First-principles data

With r2SCAN meta-GGA, we obtain for AlHf5N4 in I4/m (at 6 GPa) (remark: without LO-TO splitting) an ω_max(Γ) of 576 1/cm.
Calculations on ZnSnSbP in Cc with r2SCAN meta-GGA yield an implicit (volume expansion) part of the temperature derivative of the energy gap at 300 K of -0.07 meV/K, a band gap shift due to zero-point lattice expansion of -20 meV and a ΔEg(300 K) from thermal expansion (incl. zero-point) of -31 meV.
With r2SCAN meta-GGA, we obtain for ZnRuLa3 in P-1 a lanthanum 5d density of states at the Fermi energy per eV per lanthanum atom of 0.81, a lanthanum 4f density of states at the Fermi energy per eV per lanthanum atom of 0.087, a ruthenium 4d density of states at the Fermi energy per eV per ruthenium atom of 0.27 and a zinc 3d density of states at the Fermi energy per eV per zinc atom of 0.010.
With r2SCAN meta-GGA, we obtain for Sn2Pt3Sb in Cmcm an elastic shear modulus of 45 GPa and a modulus of elasticity of 123 GPa.
With r2SCAN with HSE06 band edges, we obtain for nitrogen replacing oxygen (N_O) in VGaO4 in C2/m (site 4i at 0.14 0 1.0, in the growth that favours it most) an E_f(q = 0, EF = E_VBM) of 4.19 eV and an E_f(q = -1, EF = E_VBM) of 5.80 eV.
Calculations on an indium monovacancy (VIn) in Ga2InTe3 in C2/m with HSE06 hybrid DFT (remark: further charges may be stable) yield a (+/0) defect level above the top of the valence band of 0.10 eV, a (+/0) defect level below the bottom of the conduction band of 1.52 eV, a (0/-) defect level above the top of the valence band of 0.19 eV, a (0/-) defect level below the bottom of the conduction band of 1.42 eV, a (-/3-) defect level above the top of the valence band of 1.49 eV and a (-/3-) defect level below the bottom of the conduction band of 0.12 eV.
Calculations on a substitutionally disordered alloy of Lu0.2Bi1.8Sn2O7 in Fd-3m with r2SCAN meta-GGA (remark: The cell didn't keep the structure that is given, since the atoms of one kind of site moved 0.35 Å together, so its values are those of a distorted form) yield a mixing enthalpy of -17.2 meV atom⁻¹, an alloy interaction parameter of -1.051 eV per shared site, a theoretical density of 8.29 g cm⁻³ and a relative volume deviation from Vegard's law of 2.6 %.
Calculations on Y2CaS4 in Pnma with r2SCAN meta-GGA yield a cell volume per atom of 23.8 Å³/atom.
Calculations on GaIrMg in I4mm (+1% biaxial strain in the (001) plane) with vdW-DF3-opt2 yield a density of states N(E) averaged over approximately EF ± 0.2 eV of 0.462 states/eV per atom, an average band velocity magnitude at EF of 3.589 10⁵ m/s, a ΔE vs. the undeformed cell of 1.652 meV atom⁻¹ and a mean in-plane stress σ∥ (positive = tensile) of 1.637 GPa.
Calculations on silicon replacing gallium (SiGa) in GaBi3S6 in Cmc2_1 with HSE06 hybrid DFT yield a (+/0) defect level above the top of the valence band of 2.14 eV and a (+/0) defect level below the bottom of the conduction band of 0.00 eV.
Calculations on Rh2CoTa in P4/mmm with r2SCAN meta-GGA yield a saturation magnetisation μ_0M_s of 0.34 T and a Fermi-level spin polarization of -63 %.
With HSE06 hybrid DFT, we obtain for Sr3NiO4 in Cmcm a calculated Eg^dir of 4.15 eV and a calculated electronic band gap Eg with SOC included of 3.85 eV.
Calculations on CaMgNi3B in P6/mmm with r2SCAN meta-GGA yield a N(EF) of 0.42 per eV per atom.
Calculations on V2PaYO8 in I-4m2 with r2SCAN meta-GGA yield a me* (DOS) of 5.9 mₑ, a Nc at 300 K of 3.6e+20 cm^-3, a gap to the next-higher conduction band in the same spin channel of 0.18 eV, a separation between the spin-up and spin-down conduction band minima of 0.06 eV, a hole effective mass of 3.3 mₑ and a m*_DOS,h of 5.8 mₑ.
Calculations on Mg2Pt5Cu in I4/mmm with r2SCAN meta-GGA yield a cell volume per atom of 14.8 Å³/atom.
Calculations on RuK2I6 in Fm-3m with PBEsol+DMFT yield a max. long-lived d moment (PM state) of 1.815 μ_B and a maximum instantaneous local moment of a d shell of 2.183 μ_B.